Simulation summary

Cu2CdZnO4 (P4/mmm); AM05; cell volume V: 83.22 Å³; number of atoms in the cell: 8